DFT results

Compound; Symmetry; Functional; Result
Ni3Fe; Fm-3m; EAM (force field); "unit cell volume (16 atoms) 182.1 Å³; volume per atom 11.38 Å³"
SnGeO4; P2/c; DFT-r2SCAN; "unit cell volume 125.2 Å³; number of formula units Z 2; volume per atom 10.44 Å³"